First-principles data

| Crystal | Symmetry | Functional | Result |
|---|---|---|---|
| CsF3Pd | Pm-3m | DFT-r2SCAN | principal EFG component V_zz at the Cs site 0.00 ×10²¹ V/m²; principal EFG component V_zz at the Pd site 0.00 ×10²¹ V/m²; principal EFG component V_zz at the F site 15.6 ×10²¹ V/m²; EFG asymmetry (F) 0.00 |
| FrPRa | Pnma | r2SCAN+rVV10 | principal EFG component V_zz at the Fr site 9.16 ×10²¹ V/m²; EFG asymmetry (Fr) 0.77; principal EFG component V_zz at the Ra site 15.5 ×10²¹ V/m²; EFG asymmetry (Ra) 0.36; principal EFG component V_zz at the P site 0.73 ×10²¹ V/m²; EFG asymmetry (P) 0.16 |
| Zr4W2Al3C3 | C2/c | DFT-r2SCAN | principal EFG component V_zz at the W site -3.64 ×10²¹ V/m²; EFG asymmetry (W) 0.12 |
| TlInBi | P-6m2 | r2SCAN+rVV10 | principal EFG component V_zz at the Bi site 16.3 ×10²¹ V/m²; EFG asymmetry (Bi) 0.00; magnitude of e²qQ/h at the Bi site 166 MHz; highest nuclear quadrupole resonance frequency of bismuth 27.7 MHz |
| YAg2Al2 | I4/mmm | DFT-r2SCAN | principal EFG component V_zz at the Y site 2.67 ×10²¹ V/m²; EFG asymmetry (Y) 0.00; principal EFG component V_zz at the Ag site -1.12 ×10²¹ V/m²; EFG asymmetry (Ag) 0.00; principal EFG component V_zz at the Al site 0.26 ×10²¹ V/m²; EFG asymmetry (Al) 0.00 |
| Fe4Rh | R-3m | DFT-r2SCAN | principal EFG component V_zz at the Rh site 0.19 ×10²¹ V/m²; EFG asymmetry (Rh) 0.00 |
| Ag2BaPd4 | I4/mmm | DFT-r2SCAN | principal EFG component V_zz at the Ba site -3.81 ×10²¹ V/m²; EFG asymmetry (Ba) 0.00; magnitude of e²qQ/h at the Ba site 21.7 MHz; highest nuclear quadrupole resonance frequency of barium 10.9 MHz; principal EFG component V_zz at the Pd site -5.63 ×10²¹ V/m²; EFG asymmetry (Pd) 0.88 |
| Gd3CuO6 | P-1 | DFT-r2SCAN | principal EFG component V_zz at the Cu site -12.0 ×10²¹ V/m²; EFG asymmetry (Cu) 0.15; magnitude of e²qQ/h at the Cu site 63.6 MHz; highest nuclear quadrupole resonance frequency of copper 31.9 MHz |
| Au2Bi2KRb3 | Pm | r2SCAN+rVV10 | principal EFG component V_zz at the K site -0.107 ×10²¹ V/m²; EFG asymmetry (K) 0.18; magnitude of e²qQ/h at the K site 0.156 MHz; highest nuclear quadrupole resonance frequency of potassium 0.078 MHz |
| NaCaSb | P-62m | r2SCAN+rVV10 | principal EFG component V_zz at the Na site -0.39 ×10²¹ V/m²; EFG asymmetry (Na) 0.61; magnitude of e²qQ/h at the Na site 0.980 MHz; highest nuclear quadrupole resonance frequency of sodium 0.520 MHz; principal EFG component V_zz at the Ca site 1.75 ×10²¹ V/m²; EFG asymmetry (Ca) 0.12 |
| Au3Zn2 | Fdd2 | DFT-r2SCAN | principal EFG component V_zz at the Zn site -2.12 ×10²¹ V/m²; EFG asymmetry (Zn) 0.83; magnitude of e²qQ/h at the Zn site 6.26 MHz; highest nuclear quadrupole resonance frequency of zinc 1.70 MHz |
| AlCo2W | P4/mmm | DFT-r2SCAN | principal EFG component V_zz at the Al site 0.06 ×10²¹ V/m²; EFG asymmetry (Al) 0.00; magnitude of e²qQ/h at the Al site 0.213 MHz; highest nuclear quadrupole resonance frequency of aluminum 0.064 MHz |